Computed values

According to r²SCAN with HSE06 band edges, Mg on Ba's site in BaMg5As4 [P-3m1] (in the growth that favours it most) has a ΔHf (EF = E_VBM + Eg/2) of 0.53 eV. At the r²SCAN with HSE06 band edges level, a V_{Cu} center in Cu2GeS4Sr [No. 154] (optimal growth conditions for forming the defect) shows a ΔHf (EF = E_VBM + Eg/2) of -0.17 eV. At the r²SCAN with HSE06 band edges level, a Zn_{Mg} center in kieserite (MgSO4·H2O) (optimal growth conditions for forming the defect) shows a ΔHf (EF = E_VBM + Eg/2) of 0.10 eV. At the r²SCAN with HSE06 band edges level, a V_{Te} center in Ba4Nb2O12Te [No. 160] (optimal growth conditions for forming the defect) shows a ΔHf (EF = E_VBM + Eg/2) of 3.85 eV. At the r²SCAN+rVV10 with HSE06 band edges level, a Ga_{Ag} center in ordered AgGaTe1.5Se0.5 [No. 5] (optimal growth conditions for forming the defect) (remark: further charges may be stable) shows a ΔHf (EF = E_VBM + Eg/2) of 1.43 eV. According to r²SCAN with HSE06 band edges, N on O's site in Ruddlesden-Popper Sr2TiO4 [I4/mmm] (site 4c at 0 0.5 0, in the growth that favours it most) (remark: further charges may be stable) has a ΔHf (EF = E_VBM + Eg/2) of 1.75 eV. According to r²SCAN with HSE06 band edges, a Li_{Cd} center in BeCdS2 [No. 122] (optimal growth conditions for forming the defect) has a ΔHf (EF = E_VBM + Eg/2) of -0.22 eV. At the r²SCAN with HSE06 band edges level, a Se_{P} center in HgP2 [No. 33] (Wyckoff site 4a, (x, y, z) = (0.01, 0.73, 0.15), atomic chemical potentials minimizing the defect formation energy) shows a ΔHf (EF = E_VBM + Eg/2) of 0.90 eV. At the r²SCAN with HSE06 band edges level, an O_{i} center in YInO3 (yttrium indium oxide) [No. 185] (optimal growth conditions for forming the defect) shows a ΔHf (EF = E_VBM + Eg/2) of 2.54 eV. At the r²SCAN+rVV10 with HSE06 band edges level, a Fe_{Zn} center in Cd2Se3Zn [No. 44] (optimal growth conditions for forming the defect) shows a ΔHf (EF = E_VBM + Eg/2) of 0.36 eV. At the r²SCAN+rVV10 with HSE06 band edges level, interstitial S in 3R-MoSeS [R3m] (in the growth that favours it most) shows a ΔHf (EF = E_VBM + Eg/2) of 3.53 eV. According to r²SCAN+rVV10 with HSE06 band edges, a V_{Se} center in Ga2Se4Sn [No. 66] (Wyckoff position 8l (0.23, 0.92, 0), growth limit with the lowest defect formation energy) (remark: further charges may be stable; The perfect crystal gains by a distortion that a defect or a carrier set off in another calculation, so it is probably unstable at 0 K, and these numbers are for the undistorted form) has a ΔHf (EF = E_VBM + Eg/2) of 1.43 eV. At the r²SCAN+rVV10 with HSE06 band edges level, a Li_{Cd} center in ordered Hg0.25Cd0.75Se [No. 215] (optimal growth conditions for forming the defect) (remark: further charges may be stable) shows a ΔHf (EF = E_VBM + Eg/2) of 0.45 eV. According to r²SCAN with HSE06 band edges, a H_{i} center in ClF6Na3Sn2 [No. 167] (optimal growth conditions for forming the defect) has a ΔHf (EF = E_VBM + Eg/2) of 1.65 eV. According to r²SCAN with HSE06 band edges, interstitial H in baddeleyite-type TiO2 [P21/c] (in the growth that favours it most) (remark: further charges may be stable) has a ΔHf (EF = E_VBM + Eg/2) of 0.30 eV. At the r²SCAN with HSE06 band edges level, Ag vacancy in Ag2Al2SeS3 [C2] (in the growth that favours it most) (remark: further charges may be stable) shows a ΔHf (EF = E_VBM + Eg/2) of 0.06 eV. At the r²SCAN+rVV10 with HSE06 band edges level, a V_{Se} center in As4Ga4HgSe [No. 160] (optimal growth conditions for forming the defect) shows a ΔHf (EF = E_VBM + Eg/2) of 0.81 eV. At the r²SCAN+rVV10 with HSE06 band edges level, O on P's site in CdSbP [C2] (in the growth that favours it most) shows a ΔHf (EF = E_VBM + Eg/2) of 1.85 eV. At the r²SCAN with HSE06 band edges level, a V_{F} center in CaF5In [No. 15] (8f (0.24, 0.03, 0.63), growth conditions giving the lowest defect formation energy) (remark: further charges may be stable) shows a ΔHf (EF = E_VBM + Eg/2) of -0.32 eV. At the r²SCAN with HSE06 band edges level, Pm on Ga's site in Ga7AlP8 [F-43m] (site 24g at 0.0 0.25 0.25, in the growth that favours it most) (remark: further charges may be stable) shows a ΔHf (EF = E_VBM + Eg/2) of 2.71 eV. According to r²SCAN+rVV10 with HSE06 band edges, a Se_{i} center in ordered Mg0.5Zn0.5Se [No. 26] (optimal growth conditions for forming the defect) (remark: further charges may be stable) has a ΔHf (EF = E_VBM + Eg/2) of 1.15 eV. At the r²SCAN+rVV10 with HSE06 band edges level, a Li_{i} center in ZrS2 (zirconium disulfide) [No. 186] (optimal growth conditions for forming the defect) shows a ΔHf (EF = E_VBM + Eg/2) of -0.67 eV. At the r²SCAN+rVV10 with HSE06 band edges level, a Zr_{Pa} center in PaRbS3 [No. 221] (optimal growth conditions for forming the defect) (remark: further charges may be stable) shows a ΔHf (EF = E_VBM + Eg/2) of 0.14 eV. According to r²SCAN with HSE06 band edges, S vacancy in Cu2CdSiSe3S [Cm] (in the growth that favours it most) (remark: further charges may be stable) has a ΔHf (EF = E_VBM + Eg/2) of 1.87 eV.